Calculated properties

When Sr2ZnN2 (001) [I4/mmm] on top of YOF (0001) [R-3m] is calculated with r2SCAN+rVV10, the work of separation W_sep is 0.399 J/m2, the shortest film–substrate distance is 2.60 Å and the interface dipole barrier is -0.218 eV. We ran r2SCAN meta-GGA on MgPd5Al2 (Pbam) and found that its formation enthalpy is -0.76 eV per atom. When VCo (Pm-3m) is calculated with r2SCAN meta-GGA, the formation energy E_f of the most favorable swap defect between two different elements is 1.03 eV. When cubic K2LiAlF6 (Fm-3m) is calculated with r2SCAN shifted to the HSE06 gap, the direct absorption onset at α = 10 μm⁻¹ is 11.01 eV, the direct-transition absorption coefficient α(589 nm) is 0.00 per μm and the photovoltaic efficiency limit of a 0.5 μm film from direct optical transitions is 0.0 %. We ran r2SCAN+rVV10 on BaSrCdSbP (Cmc2_1) and found that its per-atom electron population of the occupied Sb(5p) states is 4.8, its antimony 5p band centre (filled states only, valence band top at zero) is -1.55 eV, its per-atom electron population of the occupied P(3p) states is 4.8 and its phosphorus 3p band centre (filled states only, valence band top at zero) is -1.81 eV. We ran TM on NaSnF2Br (P21/m) and found that its calculated direct band gap is 3.270 eV. When NaLiH4O2BrI (Pm) (at 8 gigapascals) is calculated with DFT (PBEsol), the lowest Γ-point phonon frequency excluding acoustic modes (imaginary reported as negative) is 82.17 cm⁻¹, the mean clamped-ion dielectric constant is 3.405 and the n_avg (long-wavelength limit, mean over directions) is 1.845. When MnPtCu2 (I4/mmm) is calculated with r2SCAN meta-GGA, the formation enthalpy is -0.32 eV per atom. When Na2PbHgCl6 (R3) (ε = +1.5% along [1-100], all other strain components zero) is calculated with r2SCAN meta-GGA, the lowest Γ-point phonon frequency excluding acoustic modes (imaginary reported as negative) is 51.78 cm⁻¹, the mean clamped-ion dielectric constant is 3.495 and the n_avg (long-wavelength limit, mean over directions) is 1.870. We ran r2SCAN+rVV10 on Mg (0001) [P6_3/mmc] on top of SrZrO3 (001) [Pnma] (remark: this method failed a lab check: work of separation) and found that its work of separation W_sep is 0.909 J/m2. When LaY2In (Immm) is calculated with r2SCAN meta-GGA, the imaginary dielectric function ε_2 (interband only) at 0.5 eV is 51, the imaginary dielectric function ε_2 (interband only) at 0.75 eV is 33, the imaginary dielectric function ε_2 (interband only) at 1 eV is 33, the imaginary dielectric function ε_2 (interband only) at 1.25 eV is 30, the imaginary dielectric function ε_2 (interband only) at 1.5 eV is 23 and the imaginary dielectric function ε_2 (interband only) at 2 eV is 19. When double perovskite Ca2FeOsO6 is calculated with r2SCAN+U, the lattice vibrational free energy at 50 K is 63 meV/atom, the lattice vibrational free energy at 100 K is 62 meV/atom, the lattice vibrational free energy at 200 K is 53 meV/atom, the lattice vibrational free energy at 298 K is 37 meV/atom, the lattice vibrational free energy at 600 K is -50 meV/atom and the lattice vibrational free energy at 1000 K is -221 meV/atom. We ran r2SCAN meta-GGA on Hf6RhSb2 (P-62m) and found that its plasma frequency along the a axis is 1.8 eV and its plasma energy along the c axis is 5.5 eV. We ran DFT (PBEsol) on PdNiGe (P4/nmm) (ε_[110] = +1%, uniaxial) (remark: without LO-TO splitting) and found that its highest optical phonon frequency at Γ is 299 cm⁻¹. When NiSeS (P3m1) is calculated with r2SCAN+rVV10, the ρ × λ (worst axis) is 16.5 ×10⁻¹⁶ Ω m². We ran r2SCAN+rVV10 on Mn3SbTe3 (P63/m) and found that its phonon cut-off frequency ν_max is 211 cm⁻¹, its phonon band center is 119 cm⁻¹, its Debye temperature from the mean phonon frequency is 228 K, its max. phononic bandgap width is 33 cm⁻¹, its phonon zero-point energy E_ZP is 22.1 meV/atom and its specific heat capacity at constant volume c_V (T = 298 K) is 0.253 kJ/(kg K). We ran GFN1-xTB (tight binding) on GeSi4 (I-4m2) (at 1.5 gigapascals) and found that its lowest Γ-point phonon frequency excluding acoustic modes (imaginary reported as negative) is 72.96 cm⁻¹. We ran r2SCAN meta-GGA on AlCrSbO6 (P-42_1m) and found that its bulk modulus is 233 GPa. We ran r2SCAN meta-GGA on Y3MgAl2 (P4/mmm) and found that its colour parameter L* is 82, its CIE 1976 a* coordinate is -1, its CIELAB b* is 3 and its CIELAB chroma is 3. When Al6C3Te2S (C2) is calculated with PET-OMat-S (machine-learned potential), the formation enthalpy is -0.19 eV per atom. When TlSbP2Se6 (P21) is calculated with r2SCAN+rVV10, the bulk modulus is 21 GPa. We ran r2SCAN meta-GGA on HfFeSn (P-62m) and found that its logarithmic derivative of the magnetic moment with respect to volume is 2.18 and its bulk modulus under hydrostatic loading is 122 GPa. We ran r2SCAN meta-GGA on Mg8SnBi2 (C2/m) and found that its calculated E_gap with SO coupling is 0.00 eV. When MoAl4C3 (P6_3/mmc) is calculated with r2SCAN meta-GGA, the ρ_calc is 3.73 g cm⁻³, the decomposition energy ΔE_d (compound minus competing phases) is 283 meV/atom, the atomization energy per atom is 5.31 eV per atom and the N(E_F) is 0.38 per eV per atom.